{"formula": "NiAs-type CrSb", "case": "treated as non-magnetic", "xc": "WC", "remark": "doubtful: it includes the strain energy of another functional's geometry", "energy relative to the FM-initialized state [meV per Cr atom]": 324.3}